{"formula": "TaNbW2Mo8", "sg": "P-1", "case": "+1.2% biaxial strain in the (100) plane", "xc": "DFT (PBEsol)", "remark": "doubtful", "energy relative to the unstrained cell [meV/atom]": 6.002}
{"formula": "Zr2TaSiC4", "sg": "P3m1", "case": "-1.5% equibiaxial strain in (11-20)", "xc": "MACE-MPA-0 (machine-learned potential)", "energy relative to the unstrained cell [meV/atom]": 3.636, "mean in-plane stress, positive in tension [GPa]": -2.424}
{"formula": "MgZn4SeTe4", "sg": "Imm2", "case": "+2.4% axial strain along [001] at fixed cross-section", "xc": "DFT (PBEsol)", "energy relative to the unstrained cell [meV/atom]": 3.330, "uniaxial stress, positive in tension [GPa]": 1.587}
{"formula": "Tl4SnSe8", "sg": "R3m", "case": "uniaxial strain ∥ [0001]: -1.5%", "xc": "DFT (PBEsol)", "energy relative to the unstrained cell [meV/atom]": 0.872, "uniaxial stress, positive in tension [GPa]": -0.620}
{"formula": "BeCdSe2", "sg": "P-4m2", "case": "+1% equibiaxial strain in (001)", "xc": "PET-MAD-S 1.6+D3(BJ) (machine-learned potential)", "energy relative to the unstrained cell [meV/atom]": 1.054, "mean in-plane stress, positive in tension [GPa]": 0.758}
{"formula": "Ge2N2O", "sg": "Cmc21", "case": "uniaxial strain ∥ [010]: -1%", "xc": "BEEF-vdW", "energy relative to the unstrained cell [meV/atom]": 0.705, "uniaxial stress, positive in tension [GPa]": -1.351}
{"formula": "TiNbNi2Zn2", "sg": "P-3m1", "case": "-1.5% equibiaxial strain in (0001)", "xc": "SevenNet-l3i5 (machine-learned potential)", "energy relative to the unstrained cell [meV/atom]": 5.109, "mean in-plane stress, positive in tension [GPa]": -3.803}
{"formula": "high-temperature tetragonal NbPO5", "case": "(100) biaxial strain, ε∥ = +1.6%, ε⊥ = 0", "xc": "SevenNet-0+D3(BJ) (machine-learned potential)", "energy relative to the unstrained cell [meV/atom]": 4.798, "mean in-plane stress, positive in tension [GPa]": 3.683}
{"formula": "HgGa2S2Se2", "sg": "C2", "case": "+4.5% [100]/[010] shear strain", "xc": "DFT (r2SCAN)", "energy relative to the unstrained cell [meV/atom]": 4.774, "shear stress [GPa]": 1.385}
{"formula": "Ga2Al2As3Sb", "sg": "C2", "case": "-2% biaxial strain in the (001) plane", "xc": "r2SCAN+rVV10", "energy relative to the unstrained cell [meV/atom]": 8.249, "mean in-plane stress, positive in tension [GPa]": -2.797}
{"formula": "PbB2SnO6", "sg": "R-3", "case": "uniaxial strain ∥ [0001]: +2%", "xc": "optPBE-vdW", "energy relative to the unstrained cell [meV/atom]": 0.941, "uniaxial stress, positive in tension [GPa]": 1.421}
{"formula": "Ba2FeTaO6", "sg": "P4/mmm", "case": "+1.6% equibiaxial strain in (001)", "xc": "PET-OMat-S (machine-learned potential)", "remark": "not the ground state", "energy relative to the unstrained cell [meV/atom]": 6.375, "mean in-plane stress, positive in tension [GPa]": 4.481}